First-principles data

Q: What does MACE-MPA-0 (machine-learned potential) give for VIrCoGe [P4mm]?
A: The cell volume is 52.45 Å³, the number of atoms in the cell is 4 and the volume per atom is 13.11 Å³.

Task: estimate the r²SCAN+rVV10 result for Cd₈Te₇Cl₂ [Cm].
Answer: cell volume (Z = 2) 1183 Å³

Q: What does DFT (r2SCAN) give for Ti₃B₂ [Cmmm]?
A: The cell volume (Z = 2) is 119.9 Å³.

Task: estimate the r²SCAN+U result for cupric oxide [Pbcm].
Answer: cell volume (Z = 8) 161.9 Å³

Q: What does DFT (r2SCAN) give for HfMo₂Mn [P4/nmm]?
A: The cell volume is 1341 Å³ and the number of formula units Z is 20.

Q: What does DFT (r2SCAN) give for ScTaO3F2 [Pba2]?
A: The cell volume is 365.4 Å³, the number of formula units Z is 4 and the volume per atom is 13.05 Å³.

Task: estimate the DFT (LDA) result for 2H-TaS2 [P63/mmc].
Answer: cell volume (Z = 2) 110.3 Å³

Task: estimate the DFT (r2SCAN) result for Pb₃CdTe₄ [P4/mmm].
Answer: cell volume 266.6 Å³ and number of atoms in the cell 8

Task: estimate the DFT (r2SCAN) result for SrGeNb2O8 [C2/m].
Answer: cell volume 360.3 Å³ and number of atoms in the cell 24

Task: estimate the DFT (r2SCAN) result for SrPdBi [P63/mmc].
Answer: cell volume (6 atoms) 173.3 Å³ and volume per atom 28.89 Å³

Q: What does DFT (r2SCAN) give for K₇BaLu₂B₁₅O₃₀ [R32]?
A: The cell volume (hexagonal axes, 165 atoms) is 2280 Å³.

Task: estimate the DFT (r2SCAN) result for LaTaNi₂Si₂ [P6₃/mmc].
Answer: cell volume (12 atoms) 203.5 Å³

Task: estimate the DFT (LDA) result for Ti5CN4 [I4/m].
Answer: cell volume (20 atoms) 185.4 Å³

Q: What does B3LYP+SOC give for Li₂CdI₄ [I4̄2m]?
A: The cell volume is 574.2 Å³, the number of atoms in the cell is 14 and the volume per atom is 41.01 Å³.

Task: estimate the hybrid DFT (HSE06) result for CsK2Au3As2 [R-3m].
Answer: cell volume (hexagonal axes, Z = 3) 717.4 Å³

Task: estimate the r²SCAN+rVV10 result for KErTe₂ [R3̄m].
Answer: cell volume (hexagonal axes) 413.8 Å³ and number of formula units Z 3

Task: estimate the r²SCAN+D4 result for Fe₃Al₂Si₄ [Cmcm].
Answer: cell volume (Z = 4) 434.5 Å³

Task: estimate the r²SCAN+rVV10 result for NaGaSe2S2 [P1].
Answer: cell volume (Z = 1) 143.8 Å³

Task: estimate the r²SCAN+rVV10 result for PdAu₂Cl₄ [C2/m].
Answer: cell volume 325.8 Å³, number of formula units Z 2 and volume per atom 23.27 Å³

Task: estimate the hybrid DFT (HSE06) result for L12-ordered Au₃Cu.
Answer: cell volume (Z = 1) 65.18 Å³

Task: estimate the PBE+D3(BJ) result for Hf3S4Se2 [P-3m1].
Answer: cell volume (Z = 1) 202.5 Å³

Q: What does DFT-PBEsol give for TiHfCN [P3m1]?
A: The cell volume is 43.15 Å³ and the number of formula units Z is 1.

Task: estimate the DFT (r2SCAN) result for Ag4MgPd3O8 [C2/m].
Answer: cell volume (32 atoms) 415.4 Å³

Task: estimate the DFT-PBEsol result for Sr2YAgS4 [P2/m].
Answer: cell volume (Z = 1) 186.9 Å³ and volume per atom 23.37 Å³